| Crystal | Symmetry | Functional | Result |
|---|---|---|---|
| LuO | Fm-3m | r2SCAN | unit-cell volume (8 atoms) 102.7 Å³ |
| NiAlP | F-43m, #216 | LDA | unit-cell volume 156.4 Å³; number of atoms in the cell 12 |
| PtPd | Imma | r2SCAN | volume of the conventional unit cell 241.8 Å³; number of atoms in the cell 16; volume per atom 15.11 Å³ |
| Hf5Fe | C2/m, #12 | PBEsol | cell volume V 231.4 Å³; number of formula units Z 2 |
| Zr3Fe2Sb3P | P63/mcm, #193 | PBE | cell volume 347.4 Å³; number of atoms in the cell 18; volume per atom 19.30 Å³ |
| MgHg3S4 | P-43m | TM | volume of the conventional unit cell 199.7 Å³; number of formula units Z 1 |
| hexagonal Mg2Ni | - | r2SCAN | unit-cell volume 301.0 Å³; number of atoms in the cell 18; volume per atom 16.72 Å³ |
| Ca2Tl3Al | Cm | PBEsol | unit-cell volume 316.6 Å³; number of formula units Z 2 |
| CoCuInBi | Pmc21 | MACE-MPA-0 (machine-learned potential) | volume of the unit cell 147.6 Å³; number of atoms in the cell 8; volume per atom 18.45 Å³ |
| P4O7S | P-1, #2 | r2SCAN | volume of the unit cell (Z = 2) 401.0 Å³; volume per atom 16.71 Å³ |
| Sr2CdSe3 | Immm, #71 | HSE06 | unit cell volume (12 atoms) 338.9 Å³ |
| LiRh2Sn | Fm-3m | PBEsol | cell volume V (16 atoms) 228.9 Å³ |
| VMo2CrN4 | P3m1, #156 | r2SCAN+rVV10 | cell volume V (Z = 1) 72.81 Å³; volume per atom 9.102 Å³ |
| AgAu | R-3m, #166 | EAM (force field) | unit cell volume (hexagonal axes, Z = 3) 100.6 Å³ |
| hexagonal Mn5Si3 | P63/mcm, #193 | rVV10 | cell volume V (16 atoms) 185.4 Å³ |
| Sr6ZrO8 | Fm-3m, #225 | SCAN+rVV10 | cell volume V 1038 Å³; number of formula units Z 4 |